{"compound": "face-centered cubic Au(110)/orthorhombic La4O4Se3(110)", "method": "r²SCAN+rVV10", "remark": "this method failed a lab check: work of separation", "work of separation [J/m²]": 1.20}
{"compound": "ZnMnO2", "space_group": "No. 122", "method": "r²SCAN+U", "calculated least direct gap [eV]": 1.17}
{"compound": "orthorhombic copper germanate", "method": "DFT-r2SCAN", "largest atomic moment [μB]": 0.69, "magnetisation [T]": 0.00, "lead of parallel spins over the best other order [meV per magnetic atom]": -26.3}
{"compound": "RaCoF6", "space_group": "No. 12", "method": "r²SCAN+U", "sizes of spin moments (with spin-orbit coupling, Co) [μB]": 0.90}
{"compound": "C11H13ClN2O2", "space_group": "No. 4", "system": "vacancy on the N sublattice (VN), on the 2a site, fractional coordinates 0.15, 0.18, 0.61", "method": "r²SCAN+rVV10 with HSE06 band edges", "remark": "further charges may be stable", "zero phonon line (hole capture at charge -1) [eV]": 3.10, "relaxation energy (hole capture at charge -1) [eV]": 0.72, "emission peak if radiative (hole capture at charge -1) [eV]": 2.37, "emission width at 300 K (hole capture at charge -1) [eV]": 0.67}
{"compound": "BaSrAs2", "space_group": "P-62m", "system": "at 300 K", "method": "r²SCAN+rVV10", "lattice thermal conductivity (a) [W/(m K)]": 3.0, "lattice thermal conductivity (b) [W/(m K)]": 3.0, "lattice thermal conductivity (c) [W/(m K)]": 3.2}
{"compound": "MgHgBr4", "space_group": "R-3m", "method": "r²SCAN+rVV10", "electron density of states mass [m_e]": 1.0, "effective density of conduction states at 300 K [per cm³]": 2.6e+19, "distance to the next conduction band [eV]": 2.35, "hole mass [m_e]": 2.3, "hole density of states mass [m_e]": 4.7, "effective density of valence states at 300 K [per cm³]": 2.6e+20}
{"compound": "olivine-type calcium thiosilicate", "system": "vacancy on the Si sublattice (VSi)", "method": "r²SCAN with HSE06 band edges", "remark": "further charges may be stable", "unpaired electrons (charge +2)": 0.00, "unpaired electrons (charge 0)": 0.00, "unpaired electrons (charge -2)": 0.00, "unpaired electrons (charge -3)": 1, "unpaired electrons (charge -4)": 0.00}
{"compound": "CaLa2Te4", "space_group": "P2/m", "method": "r²SCAN+rVV10", "elastic constant (C11) [GPa]": 55.9, "elastic constant (C12) [GPa]": 16.2, "elastic constant (C13) [GPa]": 24.2, "elastic constant (C22) [GPa]": 65.3, "elastic constant (C23) [GPa]": 22.2, "elastic constant (C33) [GPa]": 55.1}
{"compound": "cubic BeS(110)/cubic ZnGa2O4(110)", "method": "r²SCAN+rVV10 with HSE06 band edges", "valence offset (film less substrate) [eV]": 1.74, "conduction offset (film less substrate) [eV]": 1.40}
{"compound": "Ba2ZnS2F2", "space_group": "P-4m2", "method": "DFT-r2SCAN", "highest phonon frequency [cm-1]": 374, "highest longitudinal phonon frequency at gamma [cm-1]": 374, "mean phonon frequency [cm-1]": 176, "Debye temperature of the mean phonon frequency [K]": 337, "widest phonon gap [cm-1]": 0, "zero point energy [meV/atom]": 32.7}
{"compound": "ZnMnSe2", "space_group": "No. 160", "method": "DFT-r2SCAN", "electron mass (in the ab plane) [m_e]": 0.18, "electron mass (along c) [m_e]": 0.28}
{"compound": "Y4GeSe2S", "space_group": "P2/m", "method": "DFT-r2SCAN", "nearest neighbours (Y–Ge) [Å]": 2.80, "nearest neighbours (Y–S) [Å]": 2.81, "nearest neighbours (Y–Se) [Å]": 2.92}
{"compound": "Cu3Ga2P4", "space_group": "Pm", "method": "r²SCAN+rVV10", "energy of formation [eV per atom]": -0.10}
{"compound": "Ti8Nb", "space_group": "No. 139", "method": "DFT-r2SCAN", "shear modulus [GPa]": 31, "Young's modulus [GPa]": 85}
{"compound": "CsNdS2", "space_group": "R-3m", "method": "r²SCAN+rVV10 and r²SCAN", "mean longitudinal polar phonon [meV]": 33}